First-principles data

Within r2SCAN+rVV10, InAlS3 [Cmc21] is found to have an E_hull of 3 meV/atom, an E_coh per atom of 4.14 eV atom⁻¹ and a density of 3.55 g/cm^3.

The (0001) surface of TiZn3 [P63/mmc] (4.3 Å film) was studied in r2SCAN meta-GGA, where its surface energy σ equals 1.39 J m-2.

Ru2Ge [Pnma, No. 62] was studied in r2SCAN meta-GGA, where its volume per atom equals 13.8 Å3/atom.

Y2Ni3GaSn4 [P-4m2, No. 115] was studied in r2SCAN meta-GGA, where its ratio of absorption cross-section to particle volume for a small sphere suspended in water at wavelengths of 400 to 700 nm equals 14 μm²/μm³ and its ratio of absorption cross-section to particle volume for a small sphere suspended in water at wavelengths of 700 to 1350 nm equals 5.8 μm²/μm³.